Calculated properties

cubic CrSe₂ [Pa-3, No. 205] by LDA => electronic DOS in a window of about ±0.4 eV centered on the Fermi energy 0.548 states/eV per atom, spin polarisation near the Fermi level -13.26 %, maximum spin magnetic moment on a single atom 2.414 Bohr magnetons
orthorhombic AuCdTi₄ [Pmmn, No. 59], 2/2 superlattice by r²SCAN => electronic DOS in a window of about ±0.4 eV centered on the Fermi energy 0.888 states/eV per atom
monoclinic IrAg₂SrF₈ [P2/m, No. 10], keeping the BaAg₂IrF₈ lattice by r²SCAN => electronic DOS in a window of about ±0.4 eV centered on the Fermi energy 0.370 states/eV per atom, spin polarisation near the Fermi level -55.15 %, maximum spin magnetic moment on a single atom 0.591 Bohr magnetons
orthorhombic Ni₃Hf [Pmmn, No. 59] by HSE => electronic DOS in a window of about ±0.4 eV centered on the Fermi energy 0.310 states/eV per atom
orthorhombic AlTiRh₃Ir₃ [Fmmm, No. 69] by LDA => electronic DOS in a window of about ±0.4 eV centered on the Fermi energy 0.835 states/eV per atom
Cu2GeSe3 [Cm] by GGA-PBEsol => electronic DOS in a window of about ±0.4 eV centered on the Fermi energy 0.199 states/eV per atom
orthorhombic W₄TaTi [Cmmm, No. 65] by r²SCAN => electronic DOS in a window of about ±0.4 eV centered on the Fermi energy 0.690 states/eV per atom
tetragonal CoFeZr₄ [I422, No. 97] by MS2 => electronic DOS in a window of about ±0.4 eV centered on the Fermi energy 0.969 states/eV per atom
orthorhombic NiCoSc₄Mg₄ [Cmmm, No. 65] by vdW-DF-cx => electronic DOS in a window of about ±0.4 eV centered on the Fermi energy 0.710 states/eV per atom, spin polarisation near the Fermi level -2.28 %, maximum spin magnetic moment on a single atom 0.388 Bohr magnetons
tetragonal Al₃Mn₅ [I4/mcm, No. 140] by r²SCAN => electronic DOS in a window of about ±0.4 eV centered on the Fermi energy 0.502 states/eV per atom, spin polarisation near the Fermi level -46.24 %, maximum spin magnetic moment on a single atom 3.671 Bohr magnetons
hexagonal InZrSc [P6₃/mmc, No. 194] by r²SCAN => electronic DOS in a window of about ±0.4 eV centered on the Fermi energy 1.137 states/eV per atom
trigonal Cr₂Ta₄C₃ [P3m1, No. 156], point defect W_Ta (site 4 of 4), 1/16 substitution by r²SCAN+SOC => electronic DOS in a window of about ±0.4 eV centered on the Fermi energy 0.420 states/eV per atom
monoclinic Pt₂Pd₃Mn [C2, No. 5] by BLYP (remark: not the ground state) => electronic DOS in a window of about ±0.4 eV centered on the Fermi energy 1.083 states/eV per atom, spin polarisation near the Fermi level 20.29 %, maximum spin magnetic moment on a single atom 3.855 Bohr magnetons
KAgN2S6 [R3m] by LDA => electronic DOS in a window of about ±0.4 eV centered on the Fermi energy 0.425 states/eV per atom
monoclinic ordered AgBr₀.₅I₁.₅ [Pm, No. 6] by rVV10 => electronic DOS in a window of about ±0.4 eV centered on the Fermi energy 0.630 states/eV per atom, maximum phonon frequency at Γ (simulation cell) 152.8 cm⁻¹
orthorhombic TiZr₂Te₂ [Cmcm, No. 63] by optB88-vdW => electronic DOS in a window of about ±0.4 eV centered on the Fermi energy 0.785 states/eV per atom